Simulation summary

According to r2SCAN+rVV10, C2/m Ti8Se3(20-1) on Immm Nb3B4(001) has a separation work of 4.60 J/m2, a closest atomic contact across the interface of 2.33 angstrom and a Φ(Ti8Se3) − Φ(Nb3B4) of -0.32 eV.
As measured, Co2Si (Pnma) has a formation enthalpy of -27.6 kcal/mol (Co2Si type, orthorhombic). According to r²SCAN, alpha-Co2Si has a formation enthalpy of -0.3 eV/atom.
At the r2SCAN+rVV10 level, BaLaCuSe3 [Pnma] shows a Pugh ratio (K/G) of 1.83, a longitudinal wave velocity of 3.70 km s⁻¹, a speed of sound (transverse waves) of 2.08 km s⁻¹, a Debye-averaged speed of sound of 2.32 km s⁻¹, a Debye temperature (Θ_D) of 228 K and a lower limit of lattice thermal conductivity of 0.48 W/(m K).
At the r²SCAN level, CaCuGeSi2Sr [Fmmm] shows an unscreened plasma energy of the conduction electrons of 1.91 eV, a lowest principal unscreened plasma frequency of 1.47 eV, a lowest plasmon energy ħω_pl of 13.53 eV, a solar absorptance of an opaque sample of 58 %, a visible light transmittance of a 10 nm film of 26 % and a spectral width of the hyperbolic regime of 0.00 eV.